## Si
r²SCAN+rVV10 results
unit cell volume (8 atoms): 160.6 Å³
volume per atom: 20.07 Å³

## LiCoSe₂ in R3̄m
PET-OMAD-S (machine-learned potential) results
volume of the unit cell (hexagonal axes): 194.0 Å³
number of formula units Z: 3
volume per atom: 16.17 Å³

## Ni2PdGe3 in Cmmm
r²SCAN results
cell volume V (24 atoms): 360.2 Å³
volume per atom: 15.01 Å³

## WMoSSe₃ in Pm
HSE06+D3 results
cell volume V: 118.1 Å³
number of formula units Z: 1

## PaUTi in P-3m1
r²SCAN results
unit cell volume: 120.1 Å³
number of formula units Z: 2

## ZrGeTe in P4/nmm
rev-vdW-DF2 results
volume of the conventional unit cell (Z = 2): 130.2 Å³

## NbSnS₄ in P6̄m2
rev-vdW-DF2 results
volume of the unit cell (Z = 1): 125.6 Å³
volume per atom: 20.93 Å³

## Nb6NiAl in Pm-3
r²SCAN results
unit-cell volume (8 atoms): 134.8 Å³
volume per atom: 16.85 Å³